Computed values

Crystal & Space group & Case & Theory & ΔE$_{ads}$(CO) at the RPBE level [eV] & ΔE$_{ads}$(COOH) at the RPBE level [eV] & ΔE_CO* − ΔE_COOH* calculated with RPBE [eV] \\
\hline
Fe$_{3}$Sn$_{4}$ & C2/m, No. 12 & (20-1) surface & RPBE & -1.00 & 0.03 & -1.03 \\